Compound  Space group  Theory  Result
Au$_{2}$Ga$_{4}$Pd  C2/m  r²SCAN  Pd-4d N(E$_{F}$) per eV per Pd atom 0.15; Au-5d N(E$_{F}$) per eV per Au atom 0.060; Ga-4s N(E$_{F}$) per eV per Ga atom 0.071; Ga-4p N(E$_{F}$) per eV per Ga atom 0.28
CuGa$_{3}$Sr$_{2}$Zn$_{4}$  P$\bar{4}$m2  r²SCAN  Sr-4d N(E$_{F}$) per eV per Sr atom 0.61; Cu-3d N(E$_{F}$) per eV per Cu atom 0.094; Zn-3d N(E$_{F}$) per eV per Zn atom 0.013; Ga-4s N(E$_{F}$) per eV per Ga atom 0.035; Ga-4p N(E$_{F}$) per eV per Ga atom 0.54